1. Nb2IrPd [P4/mmm]: DFT-r2SCAN ρλ along the worst axis 9.99 ×10⁻¹⁶ Ω m²
2. Pd8AgSn2 intermetallic [#71]: DFT-r2SCAN ρλ along the worst axis 17.5 ×10⁻¹⁶ Ω m²
3. Mg6Ag5Sn [Immm]: DFT-r2SCAN ρλ along the worst axis 15.7 ×10⁻¹⁶ Ω m²
4. Zr5CBi3 [P63/mcm]: DFT-r2SCAN ρλ along the worst axis 41.0 ×10⁻¹⁶ Ω m²
5. Mo8Mn intermetallic [#139]: DFT-r2SCAN ρλ along the worst axis 16.9 ×10⁻¹⁶ Ω m²
6. Zr2TiNi2Pd2As4 [#6]: DFT-r2SCAN ρλ along the worst axis 230 ×10⁻¹⁶ Ω m²
7. Y3Pt2Sn3 [P-62m]: DFT-r2SCAN ρλ along the worst axis 24.5 ×10⁻¹⁶ Ω m²
8. yttrium scandium zinc carbide (Y4Sc2Zn3C3) [#15]: DFT-r2SCAN ρλ along the worst axis 37.4 ×10⁻¹⁶ Ω m²